DFT results

Q: What does DFT-r2SCAN give for MgB2C2 (Pnnm, no. 58)?
A: The formation energy relative to the convex hull is 0.0 meV atom⁻¹, the cohesion energy is 6.09 eV/atom and the ρ_calc is 2.53 g/cc.

Task: estimate the r2SCAN+rVV10 result for KLiPa2Se5 (I4/mcm).
Answer: formation energy relative to the convex hull 0.0 meV atom⁻¹, cohesion energy 4.93 eV/atom, ρ_calc 6.62 g/cc and E_form (SOC) -1.625 eV/atom

Q: What does DFT-r2SCAN give for Ag3Mn3VS8 (R-3m, no. 166)?
A: The formation energy relative to the convex hull is 33 meV atom⁻¹, the cohesion energy is 3.79 eV/atom and the ρ_calc is 4.84 g/cc.

Q: What does r2SCAN+U give for ZnV4(PO4)6 (P-1, no. 2)?
A: The formation energy relative to the convex hull is 34 meV atom⁻¹ and the ρ_calc is 3.47 g/cc.